Computed values

Sc6SiGeS4 (space group #47), superlattice with 1/1 periodicity / r2SCAN meta-GGA / mean separation ⟨d⟩ between silicon and its 6 closest neighbors 2.646 Å